Computed values

monoclinic scandium indium fluoride ScInF₄ (No. 15), electron transport
functional: r2SCAN + SOC
Seebeck coefficient at 900 K and a carrier concentration of 1e+18 cm⁻³: -788 uV/K
Seebeck coefficient at 900 K and a carrier concentration of 1e+19 cm⁻³: -590 uV/K
Seebeck coefficient at 900 K and a carrier concentration of 1e+20 cm⁻³: -392 uV/K
Seebeck coefficient at 900 K and a carrier concentration of 1e+21 cm⁻³: -204 uV/K

ScSn (Cmcm), wavelength: 633, thickness: 10
functional: r2SCAN, for the best-conducting or the mean polarisation
remark: above a zero of ε1 at 1.23 eV that is too damped to count
lowest plasmon energy for the most conductive or the average polarisation: 14.33 eV

orthorhombic intermetallic Nb₃W₃Mo₂ (No. 35)
functional: SevenNet-l3i5 (machine-learned potential)
volume: 16.8 Å³/atom

monoclinic S₃TeW₂ (No. 6)
functional: r2SCAN+rVV10
E_f: -0.68 eV atom⁻¹

rhombohedral beryllium zinc sulfide BeZn₃S₄ (No. 160), +2.4% uniaxial strain along [1-100], other dimensions held
functional: HSE06
theoretical smallest valence-to-conduction band gap at the same k-point: 3.679 eV

monoclinic intermetallic Ba₆IrAu₃ (No. 14)
functional: r2SCAN
nearest-neighbour Ba–Ir distance: 2.99 Å
nearest-neighbour Ba–Au distance: 3.23 Å

orthorhombic calcium scandium gallium sulfide Ca₂ScGaS₅ (No. 36)
functional: HSE06
theoretical band-gap energy: 2.77 eV

rhombohedral Al₆CaH₁₂O₂₈S₄ (No. 166)
functional: r2SCAN+rVV10
E_f: -2.06 eV atom⁻¹

monoclinic C₂₄H₂₂Mn₃N₂₈ (No. 5)
functional: r2SCAN+rVV10
hull distance: 297 meV atom⁻¹
cohesive energy Ec: 4.87 eV atom⁻¹
D_calc: 1.68 g/cm^3

hexagonal yttrium nickel silicide YNi₂Si (No. 194)
functional: r2SCAN
volume-normalized absorption cross section of a small nanosphere in water (400–700 nm): 25 μm²/μm³
volume-normalized absorption cross section of a small nanosphere in water (700–1350 nm): 8.4 μm²/μm³

rhombohedral AsSb₃Te₃ (No. 166)
functional: r2SCAN+rVV10
E_f: -0.07 eV atom⁻¹

tetragonal intermetallic BaZn₂Ga₂ (No. 139)
functional: r2SCAN
density of electronic states at εF: 0.42 per eV per atom

monoclinic hafnium zirconium silicide Hf₂Zr₃Si₄ (No. 14)
functional: r2SCAN
partial DOS of Hf 5d states at EF per eV and Hf atom: 0.70
partial DOS of Zr 4d states at EF per eV and Zr atom: 0.71
partial DOS of Si 3p states at EF per eV and Si atom: 0.10

NaLiScSbS4 (P2/m)
functional: revPBE0
theoretical band-gap energy: 2.82 eV

triclinic calcium iron ruthenium silicide Ca₂Fe₃RuSi₄ (No. 1), double counting: fixed, bands: r2scan, kelvin: 600
functional: r2SCAN+DMFT at 600 K with a fixed double counting, paramagnetic
paramagnetic DMFT band gap: 0.0 eV
largest screened local moment along one axis from paramagnetic DMFT: 0.99 Bohr magnetons
maximum DMFT instantaneous local moment √⟨m_z²⟩: 1.94 Bohr magnetons

cubic intermetallic MgZrIrIn (No. 216)
functional: PBEsol
directional harmonic mean hole mass ⟨1/mh*⟩⁻¹: 0.562 m_e
G_VRH: 52.61 GPa
VRH Young's modulus: 140.5 GPa
elastic constant C11: 169.0 GPa
elastic constant C12: 128.4 GPa

orthorhombic intermetallic SrAuBi₃ (No. 31)
functional: r2SCAN+rVV10
volume-normalized absorption cross section of a small nanosphere in water (400–700 nm): 16 μm²/μm³
volume-normalized absorption cross section of a small nanosphere in water (700–1350 nm): 5.4 μm²/μm³

RuAu3Zn6 (P21/m), 99Ru Mössbauer spectrum
functional: r2SCAN
Ru isomer shift δ (vs. Ru metal): -0.66 mm/s
nuclear quadrupole coupling constant of ruthenium: -0.16 mm/s
electric field gradient Vzz at Ru: -2.04 ×10²¹ V/m²
asymmetry parameter of the electric field gradient at Ru: 0.36

tetragonal As₂Be₄Se₃Si(101) (No. 119)
functional: r2SCAN
remark: may be polar
surface energy per unit area: 0.82 J/m^2

scheelite F₄LiLu, at 600 K
functional: r2SCAN
cubic anharmonic force as a percentage of the harmonic force at classical thermal displacements: 27
four-phonon scattering as a percentage of all scattering of heat-carrying phonons: 12
coherence contribution to lattice thermal conductivity in percent: 22

Ti(0001)/La₂O₃(0001)
functional: r2SCAN+rVV10
equilibrium interface separation deq: 1.19 Å

SrMg2Cu2 (I4/mmm)
functional: r2SCAN
volume: 22.1 Å³/atom

orthorhombic intermetallic CaIrIn₄(001) (No. 51), terminated by Ca over 2 In
functional: r2SCAN
workfunction: 3.45 eV

Y0.1In0.9TaO4 (P2/c), random alloy
functional: HSE06
Eg to the CB edge at the BZ-boundary k-point (0, 0.5, 0): 5.62 eV
Eg to the CB edge at Γ: 5.64 eV
band gap from the valence band maximum to the conduction band edge near k = (0.28, 0.37, −0.37): 5.68 eV
band gap from the valence band maximum to the conduction band edge near k = (0.28, 0.48, −0.26): 5.70 eV